We ran DFT-r2SCAN on K3Ir2H9 (#194) and found that its electron density of states mass is 2.5 m_e, its effective density of conduction states at 300 K is 1e+20 per cm³, its distance to the next conduction band is 0.29 eV, its hole density of states mass is 43 m_e, its effective density of valence states at 300 K is 7e+21 per cm³ and its distance to the next valence band is 0.00 eV.

When Co3VSe2S2 (Cmm2) is calculated with DFT-r2SCAN, the electron density of states mass is 5.4 m_e, the effective density of conduction states at 300 K is 3.2e+20 per cm³, the distance to the next conduction band of its spin is 0.14 eV, the hole mass is 3.7 m_e, the hole density of states mass is 5.0 m_e and the effective density of valence states at 300 K is 2.8e+20 per cm³.

We ran DFT-r2SCAN on orthorhombic BaSi2 and found that its electron density of states mass is 1.2 m_e, its effective density of conduction states at 300 K is 3.2e+19 per cm³, its distance to the next conduction band is 0.00 eV, its hole mass is 0.67 m_e, its hole density of states mass is 1.0 m_e and its effective density of valence states at 300 K is 2.6e+19 per cm³.

When Rb2Ga2As2O (#12) is calculated with r²SCAN+rVV10, the electron density of states mass is 0.78 m_e, the effective density of conduction states at 300 K is 1.7e+19 per cm³, the distance to the next conduction band is 1.25 eV, the hole mass is 0.70 m_e, the hole density of states mass is 2.7 m_e and the effective density of valence states at 300 K is 1.1e+20 per cm³.

When NaH3Se2O6 (#14) is calculated with DFT-r2SCAN, the electron density of states mass is 4.3 m_e, the effective density of conduction states at 300 K is 2.2e+20 per cm³, the distance to the next conduction band is 0.00 eV, the hole mass is 5.8 m_e, the hole density of states mass is 6.5 m_e and the effective density of valence states at 300 K is 4.1e+20 per cm³.

When cubic K2SnCl6 (Fm-3m) is calculated with r²SCAN+rVV10, the electron density of states mass is 0.46 m_e, the effective density of conduction states at 300 K is 7.7e+18 per cm³, the distance to the next conduction band is 3.28 eV, the hole mass is 1.9 m_e, the hole density of states mass is 7.3 m_e and the effective density of valence states at 300 K is 5e+20 per cm³.

When C8H4Cl2N2 (#15) is calculated with r²SCAN+rVV10, the electron density of states mass is 5.3 m_e, the effective density of conduction states at 300 K is 3e+20 per cm³, the distance to the next conduction band is 0.03 eV, the hole mass is 2.9 m_e, the hole density of states mass is 3.5 m_e and the effective density of valence states at 300 K is 1.6e+20 per cm³.

We ran DFT-r2SCAN on CsCuRhF6 (Imma) and found that its electron density of states mass is 8.2 m_e, its effective density of conduction states at 300 K is 5.9e+20 per cm³, its distance to the next conduction band of its spin is 0.42 eV, its hole mass is 5.5 m_e, its hole density of states mass is 4.9 m_e and its effective density of valence states at 300 K is 2.8e+20 per cm³.

When YAlGeO5 (C2/c) is calculated with DFT-r2SCAN, the electron density of states mass is 0.45 m_e, the effective density of conduction states at 300 K is 7.6e+18 per cm³, the distance to the next conduction band is 1.16 eV, the hole mass is 3.1 m_e, the hole density of states mass is 5.4 m_e and the effective density of valence states at 300 K is 3.1e+20 per cm³.

When Ga2TeSeS (#9) is calculated with r²SCAN+rVV10, the electron density of states mass is 0.61 m_e, the effective density of conduction states at 300 K is 1.2e+19 per cm³, the distance to the next conduction band is 0.02 eV, the hole mass is 0.93 m_e, the hole density of states mass is 1.3 m_e and the effective density of valence states at 300 K is 3.9e+19 per cm³.

We ran DFT-r2SCAN on NaLiTa2S4 (#164) and found that its electron density of states mass is 1.9 m_e, its effective density of conduction states at 300 K is 6.6e+19 per cm³, its distance to the next conduction band is 0.63 eV, its hole mass is 0.59 m_e, its hole density of states mass is 0.59 m_e and its effective density of valence states at 300 K is 1.1e+19 per cm³.

When Ga2(SeO4)3 (#148) is calculated with DFT-r2SCAN, the electron density of states mass is 0.52 m_e, the effective density of conduction states at 300 K is 9.4e+18 per cm³, the distance to the next conduction band is 1.72 eV, the hole mass is 11 m_e, the hole density of states mass is 16 m_e and the effective density of valence states at 300 K is 1.6e+21 per cm³.

We ran r²SCAN+rVV10 on Al2RhBr8 (#12) and found that its electron density of states mass is 8.2 m_e, its effective density of conduction states at 300 K is 5.9e+20 per cm³, its distance to the next conduction band of its spin is 0.35 eV, its hole density of states mass is 17 m_e, its effective density of valence states at 300 K is 1.7e+21 per cm³ and its distance to the next valence band of its spin is 0.33 eV.

We ran r²SCAN+rVV10 on TlAgICl (#156) and found that its electron density of states mass is 0.39 m_e, its effective density of conduction states at 300 K is 6.2e+18 per cm³, its distance to the next conduction band is 2.32 eV, its hole mass is 1.4 m_e, its hole density of states mass is 4.0 m_e and its effective density of valence states at 300 K is 2e+20 per cm³.

We ran r²SCAN+rVV10 on Mg2AuGaSe4 (#121) and found that its electron density of states mass is 0.15 m_e, its effective density of conduction states at 300 K is 1.4e+18 per cm³, its distance to the next conduction band is 1.60 eV, its hole mass is 2.3 m_e, its hole density of states mass is 6.1 m_e and its effective density of valence states at 300 K is 3.8e+20 per cm³.

We ran r²SCAN+rVV10 on FrCuCm2S4 (Cmcm) and found that its electron density of states mass is 0.93 m_e, its effective density of conduction states at 300 K is 2.2e+19 per cm³, its distance to the next conduction band of its spin is 0.00 eV, its hole mass is 2.3 m_e, its hole density of states mass is 3.4 m_e and its effective density of valence states at 300 K is 1.6e+20 per cm³.

We ran r²SCAN+U on Mg14MnCrO16 (#47) and found that its electron density of states mass is 0.69 m_e, its effective density of conduction states at 300 K is 1.4e+19 per cm³, its distance to the next conduction band of its spin is 0.03 eV, its hole mass is 12 m_e, its hole density of states mass is 10 m_e and its effective density of valence states at 300 K is 8.5e+20 per cm³.